Ag3As2CsRb2 (R-3m), (0001)-plane biaxial strain: -1.5%; PET-MAD-S 1.6 (machine-learned potential); energy relative to the unstrained cell 1.585 meV/atom; mean in-plane stress, positive in tension -0.561 GPa
Li2TaNbO6 (Imm2); HSE06; calculated band gap 4.10 eV